First-principles data

CaZr2Ag2 in I4/mmm, #139 by rev-vdW-DF2 -> cell volume (Z = 2) 236.5 Å³
La2PdCu3 in Pmma, #51 by DFT-r2SCAN -> cell volume 253.2 Å³, number of atoms in the cell 12
GaAlNP in Pmc21 by SCAN+rVV10 -> cell volume 119.9 Å³, number of formula units Z 2
WTi3CN in Amm2, #38 by PET-MAD-S 1.6 (machine-learned potential) -> cell volume 149.3 Å³, number of atoms in the cell 12, volume per atom 12.44 Å³
Sr8Cu3In4N5 in Immm, #71 by DFT-r2SCAN -> cell volume (40 atoms) 896.8 Å³, volume per atom 22.42 Å³
HfSSe in P3m1, #156 by optB88-vdW -> cell volume (Z = 4) 283.0 Å³
Ca4BiSbN in I4mm, #107 by r2SCAN+rVV10 -> cell volume (Z = 2) 366.7 Å³, volume per atom 26.19 Å³
YMo2N5 in Cmm2, #35 by DFT-r2SCAN -> cell volume (Z = 2) 218.4 Å³
LuSeF in I4/mmm by DFT-r2SCAN -> cell volume 569.0 Å³, number of atoms in the cell 24
Mg4SSeTe2 in P-4m2 by SevenNet-l3i5 (machine-learned potential) -> cell volume (8 atoms) 235.1 Å³
HfTeSe in P3m1, #156 by r2SCAN+D4 -> cell volume 85.89 Å³, number of atoms in the cell 3
Hf2Os4AlSb in P4/mmm by DFT-r2SCAN -> cell volume (Z = 1) 128.2 Å³
Ba2AgRuO5 in P4/mmm, #123 by DFT-r2SCAN -> cell volume (Z = 1) 137.3 Å³
TlSr4Fe2O9 in Fmm2, #42 by r2SCAN+U -> cell volume (64 atoms) 875.5 Å³
β-Si3N4 in P63/m by MACE-MPA-0 (machine-learned potential) -> cell volume 148.1 Å³, number of formula units Z 2
CoCuIn2 in P-6m2, #187 by DFT-PBEsol -> cell volume 65.22 Å³, number of atoms in the cell 4, volume per atom 16.30 Å³
TiTa2 in I4/mmm, #139 by vdW-DF-C09 -> cell volume (6 atoms) 103.8 Å³, volume per atom 17.30 Å³
In2GaAlN4 in R3m, #160 by PET-MAD-S 1.6 (machine-learned potential) -> cell volume (hexagonal axes) 316.3 Å³, number of atoms in the cell 24
CdZnSSe in P3m1, #156 by PBEsol+U -> cell volume 93.02 Å³, number of formula units Z 1
SrCdHf2O6 in Pmc21, #26 by DFT-r2SCAN -> cell volume (20 atoms) 260.8 Å³
AlGeO3 in P-31m by DFT-r2SCAN -> cell volume (Z = 2) 116.7 Å³
Al4SnGeTe2 in I-4, #82 by DFT-HSE06 -> cell volume 456.0 Å³, number of formula units Z 2
ZnWO4 in P2/c by PBE0 -> cell volume (Z = 2) 132.4 Å³
Y16Hf15AsO56 in R-3m, #166 by DFT-r2SCAN -> cell volume (hexagonal axes, 264 atoms) 3414 Å³
Sc2CS in I-42d, #122 by PET-OMat-S+D3(BJ) (machine-learned potential) -> cell volume 267.7 Å³, number of atoms in the cell 16
CaZnGa6 in P4/mmm by PET-OMat-S (machine-learned potential) -> cell volume 156.9 Å³, number of formula units Z 1
Sr2AuSn3 in Fmmm, #69 by DFT-r2SCAN -> cell volume (Z = 8) 1476 Å³
HfNb2 in Fd-3m, #227 by DFT-PBEsol -> cell volume (Z = 8) 461.0 Å³, volume per atom 19.21 Å³
CsCl-type NiAl by DFT (LDA) -> cell volume 22.49 Å³, number of atoms in the cell 2
SrAlInGe2O8 in P3, #143 by DFT-PBEsol -> cell volume (13 atoms) 204.8 Å³
ErMnO3 in Pnma, #62 by PET-OMat-S (machine-learned potential) -> cell volume 230.2 Å³, number of atoms in the cell 20, volume per atom 11.51 Å³
rhombohedral BiAlO3 in R3c, #161 by DFT-PBEsol -> cell volume (hexagonal axes) 329.9 Å³, number of formula units Z 6